First-principles data

Compound, Space group, Method, Perceptual lightness L*, Colour parameter a*, CIE 1976 b* coordinate, "CIE 1976 a,b chroma"
Sr₂N (distrontium nitride), "R-3m, No. 166", r2SCAN+rVV10, 54, 2, -9, 9
Sn₄Pd₂Rh, "C2/m, No. 12", r²SCAN, 79, 4, 1, 4
Cu₇Rh₃La₂, "P2/m, No. 10", r²SCAN, 82, 0.00, 5, 5
BiGaZr₆, "Pm-3, No. 200", r²SCAN, 80, -2, 6, 6
La₆SiAs₂Se₃, "C2/m, No. 12", r2SCAN+rVV10, 58, -3, -6, 7
AuCuTa₂, "P4mm, No. 99", r²SCAN, 81, 1, 1, 2
Mg2PtGa8, P4/mmm, r²SCAN, 91, -1, 0.00, 1
Sr4MgIn, P4/mmm, r²SCAN, 80, 3, 16, 16
AuPdNb, "I4mm, No. 107", r²SCAN, 83, 1, 11, 11
PtMo₃Ti₄, "Pmmm, No. 47", r²SCAN, 80, 1, 4, 4
Sc₆YS₈, "Fm-3m, No. 225", r²SCAN, 51, 50, 22, 55
Ir₆RhTi₅, "Immm, No. 71", r²SCAN, 80, 1, -1, 2
Mg8Rh2Ag, Cmmm, r²SCAN, 80, 2, -1, 2
AlZn₂LaSi, "Imm2, No. 44", r²SCAN, 78, 2, -3, 3
YLa₇, "Fm-3m, No. 225", r²SCAN, 88, -1, 1, 1
Co₃Fe₂Ca₂C₄, "Fmmm, No. 69", r²SCAN, 76, 2, 2, 3